DFT results

iron gallium selenide (FeGa2Se4) [I-4] by r2SCAN -> total magnetic moment 0.00 μB per formula unit
Nb31Se4S4 [C2/m] by r2SCAN -> total magnetic moment 0.00 μB per formula unit
cadmium manganese sulfide (Cd2MnS3) [P6_3mc] by PBEsol (remark: not the ground state) -> total magnetic moment 5.00 μB per formula unit
Tl2CuCoCl6 [I4/m] by r²SCAN+U (remark: the magnetic order is undecided) -> total magnetic moment 0.00 μB per formula unit